{"formula": "Na6Ba2SrTe6", "sg": "P-3m1, No. 164", "xc": "r²SCAN+rVV10", "unit cell volume (Z = 1) [Å³]": 528.3}
{"formula": "Ca2TiSnO6", "sg": "P4/mmm, No. 123", "xc": "PBEsol", "volume of the conventional unit cell [Å³]": 121.9, "number of atoms in the cell": 10}
{"formula": "Mg3CdSb8", "sg": "P1, No. 1", "xc": "r²SCAN+rVV10", "unit cell volume [Å³]": 426.4, "number of formula units Z": 1}
{"formula": "NaCaBi", "sg": "F-43m, No. 216", "xc": "r2SCAN", "volume of the conventional unit cell [Å³]": 419.5, "number of atoms in the cell": 12}
{"formula": "LiSr2Pt4Si3", "sg": "P-4m2", "xc": "r2SCAN", "unit cell volume (Z = 1) [Å³]": 183.3}
{"formula": "WSTe", "sg": "R3m, No. 160", "xc": "optB88-vdW", "unit cell volume (hexagonal axes, Z = 3) [Å³]": 199.5}
{"formula": "Cu2SnTe3", "sg": "Cmc21", "xc": "r2SCAN", "cell volume V (Z = 4) [Å³]": 689.5, "volume per atom [Å³]": 28.73}
{"formula": "In2GaAlSb4", "sg": "Cm, No. 8", "xc": "PBEsol", "volume of the unit cell [Å³]": 505.6, "number of atoms in the cell": 16}
{"formula": "Li2MgZnSb2", "sg": "P-4m2, No. 115", "xc": "r2SCAN", "unit cell volume (6 atoms) [Å³]": 136.9}
{"formula": "Er5S7", "sg": "C2/m, No. 12", "xc": "r2SCAN", "cell volume V (Z = 2) [Å³]": 529.2}
{"formula": "Hf5CuSb3", "sg": "P6_3/mcm, No. 193", "xc": "r²SCAN+rVV10", "volume of the unit cell (18 atoms) [Å³]": 356.9}
{"formula": "stannite Ag2ZnGeS4", "xc": "BEEF-vdW", "conventional cell volume (16 atoms) [Å³]": 361.5, "volume per atom [Å³]": 22.59}
{"formula": "Na3Li4Cu2Cl11", "sg": "P-1, No. 2", "xc": "r2SCAN", "unit cell volume (Z = 1) [Å³]": 431.8}
{"formula": "Ba2ZrTaO6", "sg": "Fm-3m, No. 225", "xc": "PBE", "volume of the unit cell [Å³]": 582.6, "number of atoms in the cell": 40}
{"formula": "TiCrNi6", "sg": "Pmm2, No. 25", "xc": "PET-OMat-S (machine-learned potential)", "unit cell volume (8 atoms) [Å³]": 90.19}
{"formula": "La3Cu3Sb4", "sg": "I-43d", "xc": "r2SCAN", "unit-cell volume (Z = 4) [Å³]": 966.8}
{"formula": "baddeleyite-type niobium oxynitride", "xc": "r2SCAN", "volume of the conventional unit cell (Z = 4) [Å³]": 128.6}
{"formula": "La2Ir4GaSn3", "sg": "P-4m2, No. 115", "xc": "r2SCAN", "cell volume V [Å³]": 212.6, "number of formula units Z": 1}
{"formula": "C2H6Zn", "sg": "P2_1/c, No. 14", "xc": "PBEsol+D3(BJ)", "volume of the conventional unit cell [Å³]": 154.8, "number of atoms in the cell": 18}
{"formula": "SrCo2In2", "sg": "I4/mmm, No. 139", "xc": "LDA", "cell volume V (Z = 2) [Å³]": 191.1}
{"formula": "BaH2", "sg": "Pnma", "xc": "r2SCAN", "unit-cell volume [Å³]": 221.1, "number of formula units Z": 4}
{"formula": "Zn3Cd3Se5Te", "sg": "C2/m, No. 12", "xc": "PBEsol", "unit cell volume (24 atoms) [Å³]": 522.8}
{"formula": "Ti2MoTe2S4", "sg": "R-3m, No. 166", "xc": "r²SCAN+rVV10", "conventional cell volume (hexagonal axes) [Å³]": 1151, "number of formula units Z": 6}
{"formula": "C18H18Cl2O", "sg": "P-1", "xc": "r²SCAN+rVV10", "volume of the conventional unit cell (Z = 2) [Å³]": 739.4, "volume per atom [Å³]": 9.480}
{"formula": "TiCoPt2", "sg": "P4/mmm, No. 123", "xc": "r2SCAN", "conventional cell volume (Z = 1) [Å³]": 56.12}
{"formula": "PbHgS2", "sg": "I4/mcm", "xc": "PBE", "unit cell volume [Å³]": 376.8, "number of formula units Z": 4}
{"formula": "Al2RuGa3", "sg": "R-3m, No. 166", "xc": "r2SCAN", "unit-cell volume (hexagonal axes, 18 atoms) [Å³]": 276.9}
{"formula": "NbNi", "sg": "P4/mmm, No. 123", "xc": "TPSS", "unit-cell volume [Å³]": 28.01, "number of atoms in the cell": 2}
{"formula": "Ba2TiMoO6", "sg": "P4/mmm, No. 123", "xc": "PBE", "volume of the unit cell (Z = 1) [Å³]": 134.1}
{"formula": "Sc6RuTe2", "sg": "P-62m", "xc": "r2SCAN", "volume of the unit cell (9 atoms) [Å³]": 198.8}
{"formula": "EuLaPd2Sb2", "sg": "P-3m1", "xc": "HISS", "cell volume V (Z = 1) [Å³]": 156.3, "volume per atom [Å³]": 26.04}
{"formula": "wurtzite indium phosphide", "sg": "P6_3mc, No. 186", "xc": "r2SCAN", "unit-cell volume [Å³]": 102.9, "number of formula units Z": 2}